Calculated properties

Within r2SCAN, YCu2GeSi in I4mm is found to have a reflectivity (450 nm) of 49 %, a reflectivity (550 nm) of 47 %, a reflectivity (633 nm) of 52 % and a reflectivity (650 nm) of 52 %. CaRh2Zn2B in P4/mmm was studied in r2SCAN, where its reflectivity (450 nm) equals 40 %, its reflectivity (550 nm) equals 43 %, its reflectivity (633 nm) equals 46 % and its reflectivity (650 nm) equals 48 %. Within r2SCAN, ScPdZn in I4mm is found to have a reflectivity (450 nm) of 39 %, a reflectivity (550 nm) of 47 %, a reflectivity (633 nm) of 45 % and a reflectivity (650 nm) of 45 %. Within r2SCAN+rVV10, SrTeSe2 in Pm is found to have a reflectivity (450 nm) of 38 %, a reflectivity (550 nm) of 36 %, a reflectivity (633 nm) of 37 % and a reflectivity (650 nm) of 38 %.